Simulation summary

With r2SCAN with spin–orbit coupling, we obtain for holes in the valence band of Ba2Ti4O9F2 (space group C2/m) (remark: The holes are so heavy that they may hop rather than move in bands, which the calculation assumes) a (S²σ/τ)_max at T = 300 K of 16 ×10¹⁰ W/(m K² s), a (S²σ/τ)_max at T = 600 K of 23 ×10¹⁰ W/(m K² s) and a (S²σ/τ)_max at T = 900 K of 24 ×10¹⁰ W/(m K² s).
Calculations on TiTaMoIr (space group F-43m) with LDA yield a D(E) averaged from about 0.2 eV below to about 0.2 eV above EF of 0.331 states/eV per atom and a mean magnitude of the group velocity on the Fermi surface of 3.894 10⁵ m/s.
With r2SCAN with HSE06 band edges, we obtain for interstitial H in cubic BAs (space group F-43m) (in the growth that favours it most) a ΔHf (EF = E_VBM + Eg/2) of 3.05 eV.
Calculations on a substitutional Te impurity at the Bi site in Sm3Au3Bi4 (space group I-43d) with HSE06 (remark: 4f levels left out) yield a trap level Et − Ev (+1/0) of 0.77 eV and a trap depth Ec − Et (+1/0) of 0.00 eV.
With r2SCAN, we obtain for the (210) surface of HfVP (space group Pnma) an electron work function of 4.00 eV.
Calculations on K4Nb2S11 (space group Pca2_1) with r2SCAN+rVV10 yield a formation energy per atom of -1.08 eV atom⁻¹.
With r2SCAN shifted to the HSE06 gap, we obtain for YB12H12 (space group C2/c) a calculated optical absorption onset relative to Eg of 0.10 eV, a direct optical absorption onset E_onset at 10 μm⁻¹ of 3.72 eV, a linear absorption coefficient (direct transitions, 589 nm) of 6.4 per μm and a photovoltaic efficiency limit of a 0.5 μm film from direct optical transitions of 25.0 %.
With r2SCAN+rVV10, we obtain for C3H14AgClN6OS3 (space group P-1) a single-crystal elastic constant C44 of 9.0 GPa, a single-crystal elastic constant C55 of 8.4 GPa, a single-crystal elastic constant C66 of 12.8 GPa, a single-crystal elastic constant C14 of 0.1 GPa, a single-crystal elastic constant C15 of -0.2 GPa and a single-crystal elastic constant C16 of -10.9 GPa.
With r2SCAN+U, we obtain for Sr2CrWO6 (space group P2_1/c) a Cr 3d orbital occupancy per atom of 4.1, an occupied Cr 3d band centre relative to the VBM of -3.71 eV, a W 5d orbital occupancy per atom of 3.3, an occupied W 5d band centre relative to the VBM of -5.69 eV, an O 2p orbital occupancy per atom of 5.1 and an occupied O 2p band centre relative to the VBM of -4.67 eV.
With r2SCAN, we obtain for Ca2Cu4Sn3Ge (space group P-4m2) a Drude plasma frequency of 5.71 eV, a root-mean-square Fermi velocity of 8.35 ×10⁵ m/s, a product of electrical resistivity ρ and carrier mean free path λ of 13.0 ×10⁻¹⁶ Ω m², a lowest plasma frequency ωp of 5.01 eV, a Drude plasma energy (maximum over directions) of 6.03 eV and a ρλ product along the best axis of 11.5 ×10⁻¹⁶ Ω m².
With r2SCAN, we obtain for Ba2Rh2In (space group C2/c) an EFG Vzz (In) of -10.3 ×10²¹ V/m², a η of the EFG at In of 0.68, a size of the In NMR quadrupolar coupling CQ of 192 MHz and a frequency of the uppermost In NQR line of 30.8 MHz.
With r2SCAN, we obtain for Hf4Pd15Al (space group P4/mmm) an average Bader charge of Hf of 1.84 e, an average Bader charge of Pd of -0.60 e and an average Bader charge of Al of 1.59 e.